DFT results

formula & space group & functional & result \\
\hline
AgMg$_{26}$Se$_{26}$At & R3m, no. 160 & HSEsol & conventional cell volume (hexagonal axes, Z = 3) 4248 Å³ \\
InAl$_{3}$As$_{4}$ & P$\bar{4}$m2, no. 115 & PET-OMAD-S (machine-learned potential) & unit cell volume 193.0 Å³; number of formula units Z 1 \\
Sc$_{3}$VIr$_{4}$ & R$\bar{3}$m, no. 166 & r2SCAN meta-GGA & conventional cell volume (hexagonal axes, 24 atoms) 385.9 Å³ \\
Au$_{2}$AgAl & R$\bar{3}$m, no. 166 & HSE06 hybrid DFT & unit cell volume (hexagonal axes, 12 atoms) 205.7 Å³ \\
MnIrSi & Pnma, no. 62 & PET-OMat-S (machine-learned potential) & cell volume V 168.3 Å³; number of formula units Z 4; volume per atom 14.03 Å³ \\
NiCu$_{3}$ & Cmmm, no. 65 & r2SCAN meta-GGA & cell volume (8 atoms) 88.99 Å³ \\
La2CuThO6 & P4/mmm & r2SCAN meta-GGA & unit cell volume (10 atoms) 144.4 Å³ \\
BeZn4Te5 & I-4 & r2SCAN meta-GGA & unit cell volume 545.2 Å³; number of formula units Z 2 \\